Simulation summary

Compound  Space group  Functional  Magnetization M [μ_B/atom]
Gd4 O4 Se4 Ti1  C2/m  DFT (r2SCAN)  0.00
Ge2 Mn1 Ni1 Y1  F222  BEEF-vdW  0.71